Sr₃PbNiO₆ [#167] by DFT-r2SCAN => density 6.72 g/cm³, energy above competing phases 0 meV/atom, cohesive energy 4.93 eV/atom